Simulation summary

BLYP gives Al7Ni (P-6m2, #187) a volume of the conventional unit cell (Z = 1) of 134.2 Å³ and a volume per atom of 16.78 Å³.